{"formula": "Y3Zn", "sg": "Immm, no. 71", "xc": "r2SCAN meta-GGA", "mean atomic volume [Å³ per atom]": 28}
{"formula": "BaPdInSn", "sg": "R3m, no. 160", "xc": "rev-vdW-DF2", "DOS within ~0.2 eV of EF [states/eV per atom]": 0.524, "mean magnitude of the group velocity on the Fermi surface [10⁵ m/s]": 5.285}
{"formula": "Sc3TiPd4", "sg": "I4/mmm, no. 139", "xc": "TPSS", "computed bandgap energy [eV]": 0.0}
{"formula": "Zr6AgBi", "sg": "Fmmm, no. 69", "xc": "r2SCAN meta-GGA", "elastic stiffness constant C11 [GPa]": 137, "elastic stiffness constant C12 [GPa]": 82.3, "elastic stiffness constant C13 [GPa]": 67.8, "elastic stiffness constant C22 [GPa]": 127, "elastic stiffness constant C23 [GPa]": 93.6, "elastic stiffness constant C33 [GPa]": 123}
{"formula": "FeCoB", "sg": "Fmmm, no. 69", "xc": "r2SCAN meta-GGA", "unscreened Drude ħω_p [eV]": 4.56, "lowest bulk plasmon energy [eV]": 23.77, "−ε′/ε″ (633 nm)": 0.11, "solar absorptance at zero transmittance [%]": 40, "light transmittance τv of a 10 nm layer [%]": 23, "spectral extent of optical hyperbolicity [eV]": 0.00}
{"formula": "ordered In0.8Ga0.2As0.2Sb0.8", "sg": "Imm2, no. 44", "case": "+1.2% biaxial strain in the (001) plane", "xc": "PET-OMat-S (machine-learned potential)", "lowest zone-center optical phonon frequency (negative if imaginary) [cm⁻¹]": 31.56}
{"formula": "InHf3F15", "sg": "R-3c, no. 167", "case": "at 300 K", "xc": "r2SCAN meta-GGA", "phonon thermal conductivity [W m⁻¹ K⁻¹]": 2.9, "κL (isotopically pure) [W m⁻¹ K⁻¹]": 2.9, "κ_lat (grain size 100 nm) [W m⁻¹ K⁻¹]": 2.5, "thermal diffusivity due to phonons [mm²/s]": 1.0, "heat capacity at constant volume (Cv) [MJ/(m³ K)]": 2.81, "heat-capacity-weighted anharmonic linewidth-to-frequency ratio in percent": 3.4}
{"formula": "ZrNiP", "sg": "P-6m2, no. 187", "xc": "rSCAN", "mean atomic volume [Å³ per atom]": 15}